| compound | space group | method | result |
|---|---|---|---|
| Y4LaSi2O12 | C2/m, no. 12 | DFT-r2SCAN | unit cell volume (38 atoms) 477.8 Å³ |
| Mn5Si3-type Y5Si3 | - | optB86b-vdW | unit cell volume (Z = 2) 387.8 Å³ |
| Zr3TaAl2C2 | P3m1 | PW91 | unit cell volume 132.2 Å³; number of atoms in the cell 8 |
| Zn4Ta2O9 | P-3c1 | HSEsol | unit cell volume 320.7 Å³; number of atoms in the cell 30 |